DFT results

Formula & Space group & Method & Result \\
\hline
AgKIBr$_{6}$ & P1 & r²SCAN+rVV10 shifted to the HSE06 gap & theoretical absorption onset relative to the band gap 0.03 eV; direct optical absorption onset E$_{onset}$ at 10 μm⁻¹ 1.06 eV; ideal solar cell efficiency for a 0.5 μm thick absorber with direct absorption only 30.6 % \\
MoAlCa$_{2}$O$_{5}$ & Cc & r²SCAN+U shifted to the HSE06 gap & theoretical absorption onset relative to the band gap 1.11 eV; direct optical absorption onset E$_{onset}$ at 10 μm⁻¹ 3.87 eV; α$_{direct}$ at λ = 589 nm 0.00 per μm; ideal solar cell efficiency for a 0.5 μm thick absorber with direct absorption only 2.0 % \\
RuSbO₄ & I4₁md & r²SCAN shifted to the HSE06 gap & theoretical absorption onset relative to the band gap 0.56 eV; direct optical absorption onset E$_{onset}$ at 10 μm⁻¹ 2.48 eV; α$_{direct}$ at λ = 589 nm 6.8 per μm; ideal solar cell efficiency for a 0.5 μm thick absorber with direct absorption only 15.7 % \\
BaLaAgSeS2 & Cmcm & r²SCAN+rVV10 shifted to the HSE06 gap & theoretical absorption onset relative to the band gap 0.53 eV; direct optical absorption onset E$_{onset}$ at 10 μm⁻¹ 3.79 eV; α$_{direct}$ at λ = 589 nm 0.00 per μm; ideal solar cell efficiency for a 0.5 μm thick absorber with direct absorption only 4.5 % \\
Ga$_{2}$K$_{2}$Se$_{3}$ & C2/m & r²SCAN+rVV10 shifted to the HSE06 gap & theoretical absorption onset relative to the band gap 0.10 eV; direct optical absorption onset E$_{onset}$ at 10 μm⁻¹ 3.19 eV; α$_{direct}$ at λ = 589 nm 0.00 per μm; ideal solar cell efficiency for a 0.5 μm thick absorber with direct absorption only 16.6 % \\
MnSbTe$_{2}$I & C2/m & r²SCAN+rVV10 shifted to the HSE06 gap & theoretical absorption onset relative to the band gap 0.19 eV; direct optical absorption onset E$_{onset}$ at 10 μm⁻¹ 1.92 eV; α$_{direct}$ at λ = 589 nm 23 per μm; ideal solar cell efficiency for a 0.5 μm thick absorber with direct absorption only 24.0 % \\
VFr$_{2}$Br$_{6}$ & I4/mmm & r²SCAN+U+rVV10 shifted to the HSE06 gap & theoretical absorption onset relative to the band gap 0.29 eV; direct optical absorption onset E$_{onset}$ at 10 μm⁻¹ 2.11 eV; α$_{direct}$ at λ = 589 nm 9.0 per μm; ideal solar cell efficiency for a 0.5 μm thick absorber with direct absorption only 21.1 % \\
Cr$_{8}$Mn$_{3}$NiS$_{16}$ & R3m & r²SCAN shifted to the HSE06 gap & theoretical absorption onset relative to the band gap 0.22 eV; direct optical absorption onset E$_{onset}$ at 10 μm⁻¹ 2.00 eV; α$_{direct}$ at λ = 589 nm 23 per μm; ideal solar cell efficiency for a 0.5 μm thick absorber with direct absorption only 23.7 % \\
Pu$_{2}$ScK$_{3}$S$_{6}$ & C2/m & r²SCAN+rVV10 shifted to the HSE06 gap & theoretical absorption onset relative to the band gap 0.05 eV; direct optical absorption onset E$_{onset}$ at 10 μm⁻¹ 3.18 eV; α$_{direct}$ at λ = 589 nm 0.00 per μm; ideal solar cell efficiency for a 0.5 μm thick absorber with direct absorption only 11.2 % \\
UNp2O6 & Immm & r²SCAN shifted to the HSE06 gap & theoretical absorption onset relative to the band gap 0.05 eV; direct optical absorption onset E$_{onset}$ at 10 μm⁻¹ 2.02 eV; ideal solar cell efficiency for a 0.5 μm thick absorber with direct absorption only 22.1 % \\
NpMg$_{2}$Rb$_{3}$S$_{6}$ & C2/m & r²SCAN+rVV10 shifted to the HSE06 gap & theoretical absorption onset relative to the band gap 0.30 eV; direct optical absorption onset E$_{onset}$ at 10 μm⁻¹ 2.81 eV; α$_{direct}$ at λ = 589 nm 0.81 per μm; ideal solar cell efficiency for a 0.5 μm thick absorber with direct absorption only 16.3 % \\
KGdGeSe4 & P21 & r²SCAN+rVV10 shifted to the HSE06 gap & theoretical absorption onset relative to the band gap 0.19 eV; direct optical absorption onset E$_{onset}$ at 10 μm⁻¹ 3.14 eV; α$_{direct}$ at λ = 589 nm 0.00 per μm; ideal solar cell efficiency for a 0.5 μm thick absorber with direct absorption only 8.4 % \\